DFT results

CrB-type tantalum monoboride, partner: GaN(10-10)
functional: r2SCAN+rVV10
work of adhesion to GaN(10−10) by r2SCAN+rVV10: 3.47 J/m²